{"compound": "CeRhAs", "space_group": "Pnma", "method": "r²SCAN", "nearest neighbours (Rh–As) [Å]": 2.48, "nearest neighbours (Ce–Rh) [Å]": 2.74}
{"compound": "CsNa2SbCl6", "space_group": "R3", "method": "r²SCAN+rVV10", "nearest neighbours (Sb–Cl) [Å]": 2.60, "nearest neighbours (Na–Cl) [Å]": 2.70, "nearest neighbours (Cs–Cl) [Å]": 3.34}
{"compound": "AgTaF6", "space_group": "C2/m", "method": "r²SCAN", "nearest neighbours (Ta–F) [Å]": 1.91, "nearest neighbours (Ag–F) [Å]": 2.43}
{"compound": "NaLi2BP2O8", "space_group": "P-1", "method": "r²SCAN", "nearest neighbours (B–O) [Å]": 1.46, "nearest neighbours (P–O) [Å]": 1.50, "nearest neighbours (Li–O) [Å]": 1.87, "nearest neighbours (Na–O) [Å]": 2.34}
{"compound": "Cs4Li2BiSb", "space_group": "P-6m2", "method": "r²SCAN+rVV10", "nearest neighbours (Li–Bi) [Å]": 3.16, "nearest neighbours (Li–Sb) [Å]": 3.16, "nearest neighbours (Cs–Sb) [Å]": 3.79, "nearest neighbours (Cs–Bi) [Å]": 3.82}
{"compound": "Zr2Mn3Si", "space_group": "P63/mmc", "method": "r²SCAN", "nearest neighbours (Mn–Si) [Å]": 2.56, "nearest neighbours (Zr–Mn) [Å]": 2.91}
{"compound": "Rb2Mo9S11", "space_group": "R-3c", "method": "r²SCAN", "nearest neighbours (Mo–S) [Å]": 2.39, "nearest neighbours (Rb–S) [Å]": 3.08}
{"compound": "Mg5RhAu2In2", "space_group": "P4/mbm", "method": "r²SCAN", "nearest neighbours (Mg–Rh) [Å]": 2.67, "nearest neighbours (Mg–Au) [Å]": 2.71, "nearest neighbours (Au–In) [Å]": 2.91}
{"compound": "K2Nd(NO3)5·2H2O", "space_group": "Fdd2", "method": "r²SCAN", "nearest neighbours (H–O) [Å]": 0.97, "nearest neighbours (N–O) [Å]": 1.22, "nearest neighbours (Nd–O) [Å]": 2.57, "nearest neighbours (K–O) [Å]": 2.73}
{"compound": "Ba3As2", "space_group": "R-3c", "method": "r²SCAN+rVV10", "nearest neighbours (Ba–As) [Å]": 3.24}
{"compound": "K2LiNiBr6", "space_group": "R-3m", "method": "r²SCAN+U+rVV10", "nearest neighbours (Ni–Br) [Å]": 2.50, "nearest neighbours (Li–Br) [Å]": 2.62, "nearest neighbours (K–Br) [Å]": 3.49}
{"compound": "Na2ZnPd2O6", "space_group": "C2/m", "method": "r²SCAN", "nearest neighbours (Pd–O) [Å]": 2.01, "nearest neighbours (Zn–O) [Å]": 2.05, "nearest neighbours (Na–O) [Å]": 2.37}